First-principles data

At the r²SCAN level, amorphous Si95Sc5 oxynitride with 23% N (remark: a learned potential made the glass) shows an E_form of -2.430 eV atom⁻¹.
At the r²SCAN level, non-crystalline Si-Al-O-N (cation ratio Si:Al = 64:36, N/(N+O) = 0.27) (remark: a learned potential made the glass) shows an E_form of -2.400 eV atom⁻¹.
According to r²SCAN, non-crystalline Si-Sc-O-N (cation ratio Si:Sc = 80:20, N/(N+O) = 0.22) (remark: a learned potential made the glass) has an E_form of -2.558 eV atom⁻¹.
According to r²SCAN, non-crystalline Si-Sc-Ti-O-N (cation ratio Si:Sc:Ti = 83:9:8, N/(N+O) = 0.09) (remark: a learned potential made the glass) has an E_form of -2.789 eV atom⁻¹.